Simulation summary

r2SCAN+rVV10 gives amorphous In₂₂.₂Sn₉.₅Zn₇.₉O₆₀.₃ (remark: a learned potential made the glass) a mass density of 6.65 g/cm3.
r2SCAN+rVV10 gives amorphous Al32Zn25P23B20 oxide (remark: a learned potential made the glass) a mass density of 3.110 g/cm3, an E-modulus of 71.6 GPa, an average cation coordination number of 4.03, an avg. bond length of 1.720 angstrom and an energy of formation ΔEf of -2.56 eV per atom.
r²SCAN gives orthorhombic Ba₃WN₄ (Pbca, no. 61) a ρ of 6.24 g/cm3, an E_compound − E_competing phases of -193 meV/atom and an atomization energy per atom of 5.29 eV per atom.
r2SCAN+rVV10 gives monoclinic HgZn₂Te₃ (Cc, no. 9) a ρ of 6.57 g/cm3, an E_compound − E_competing phases of 4 meV/atom and an atomization energy per atom of 2.34 eV per atom.
r²SCAN predicts that amorphous Co54Zr20Fe19B7 (remark: a learned potential made the glass) has a mass density of 7.853 g/cm3 and an energy of formation ΔEf of -0.037 eV per atom.
r²SCAN predicts that orthorhombic Y₂Co₃RuP₄ (C222, no. 21) has a ρ of 6.780 g/cm3, an average nearest-neighbor distance of 2.377 angstrom, a cell length a of 5.471 angstrom, a b-axis lattice constant of 9.487 angstrom, a unit-cell parameter c of 5.469 angstrom and a mean interatomic distance between cobalt and its 4 nearest neighbouring atoms of 2.244 angstrom.
r2SCAN+rVV10 gives tetragonal CdZn₂BeTe₄ (I4̄2m, no. 121) a ρ of 5.67 g/cm3, an E_compound − E_competing phases of 9 meV/atom and an atomization energy per atom of 2.83 eV per atom.
r2SCAN+rVV10 gives amorphous germanium-arsenic-tellurium (20 at.% Ge, 8 at.% As and 72 at.% Te) (remark: a learned potential made the glass) a mass density of 5.428 g/cm3, an E-modulus of 19.780 GPa, a mean coordination number (MCN) of 2.567, an avg. bond length of 2.684 angstrom and an energy of formation ΔEf of 0.075 eV per atom.
r²SCAN predicts that amorphous nickel-iron-boron (57 at.% Ni, 33 at.% Fe and 10 at.% B) (remark: a learned potential made the glass) has a mass density of 8.24 g/cm3.
r²SCAN gives cubic IrPt₆CuSi₄ (P4̄3m, no. 215) a ρ of 14.07 g/cm3, an E_compound − E_competing phases of 32 meV/atom, an atomization energy per atom of 5.99 eV per atom and a DOS(EF) of 0.28 per eV per atom.
r²SCAN gives monoclinic Cd₃In₃Bi₃SeS₂ (Cm, no. 8) a ρ of 6.184 g/cm3, an average nearest-neighbor distance of 2.671 angstrom, a cell length a of 7.855 angstrom, a b-axis lattice constant of 13.61 angstrom, a unit-cell parameter c of 7.749 angstrom and a conventional unit cell angle β of 109.7 degrees.
r2SCAN+rVV10 gives amorphous arsenic-antimony-selenium-sulfur (16 at.% As, 16 at.% Sb, 15 at.% Se and 53 at.% S) a mass density of 3.664 g/cm3 and an avg. bond length of 2.388 angstrom.
r²SCAN predicts that tetragonal Ba₃La₂Sb₄ (I4/mmm, no. 139) has a ρ of 4.89 g/cm3, an E_compound − E_competing phases of 303 meV/atom, an atomization energy per atom of 3.81 eV per atom and a DOS(EF) of 0.52 per eV per atom.
r2SCAN+U predicts that Cr16O23 (C2) has a ρ of 5.15 g/cm3 and an E_compound − E_competing phases of 44 meV/atom.
r2SCAN+rVV10 predicts that amorphous germanium-silicon-antimony-selenium (36 at.% Ge, 15 at.% Si, 18 at.% Sb and 31 at.% Se) (remark: a learned potential made the glass) has a mass density of 4.691 g/cm3, an E-modulus of 39.212 GPa, a mean coordination number (MCN) of 3.220, an avg. bond length of 2.505 angstrom and an energy of formation ΔEf of -0.033 eV per atom.
r²SCAN gives PdH (Fm-3m) a ρ of 10.34 g/cm3, an E_compound − E_competing phases of 51 meV/atom, an atomization energy per atom of 3.28 eV per atom and a DOS(EF) of 0.22 per eV per atom. Experimentally, it has a cohesive energy of 3.29 eV per atom.